Simulation summary

| Formula | Space group | Functional | Result |
|---|---|---|---|
| monoclinic Ga₂BiO₅ | #7 | r2SCAN+rVV10 | cell volume 714.9 Å³; number of atoms in the cell 64; volume per atom 11.17 Å³ |
| monoclinic ScAsSe₃ | #11 | WC | cell volume (Z = 2) 238.1 Å³; volume per atom 23.81 Å³ |
| triclinic MnAs₄ | #2 | PBEsol | volume of the conventional unit cell (10 atoms) 176.9 Å³ |
| tetragonal Sc₂AgNaTe₃Se | #123 | PBE | unit-cell volume (8 atoms) 205.1 Å³; volume per atom 25.64 Å³ |
| hexagonal GaMo₂ | #194 | PBE | volume of the unit cell (Z = 2) 92.64 Å³ |
| monoclinic Bi₂Sr₂O₇ | #12 | PBEsol | cell volume (Z = 2) 425.7 Å³; volume per atom 19.35 Å³ |
| GdScO3 | Pnma | PBE+D3 | unit cell volume 249.6 Å³; number of formula units Z 4 |
| orthorhombic NiErSi | #62 | r²SCAN | unit cell volume (12 atoms) 197.0 Å³ |